Simulation summary

| Compound | Space group | System | Method | Result |
|---|---|---|---|---|
| HgZn7S6Te2 | P3m1 | +3% biaxial strain in the (0001) plane, other dimensions held | HSE06 hybrid DFT | calculated smallest direct gap 0.945 eV |
| C10H8BrAs3O2 | P21/m, No. 11 | - | HSE06+D3(BJ) | calculated smallest direct gap 2.349 eV; hole mass (harmonic mean over directions) 1.271 m_e |